| Crystal | Space group | Functional | Result |
|---|---|---|---|
| Sr2Cu2GaAlO7 | Ima2 | r²SCAN shifted to the HSE06 gap | RI at 589 nm (along a) 1.86; real part of the refractive index for E ∥ b at 589 nm 2.23; refractive index n in the crystallographic c direction at λ = 589 nm 2.22 |
| triclinic Bi4 O11 Ta2 | P-1 | r²SCAN shifted to the HSE06 gap+SOC | n(589 nm) at 32° from c 2.44; refractive index at 589 nm for light polarized at 4° to b 2.47; n (λ = 589 nm, E at 32° to a) 2.48 |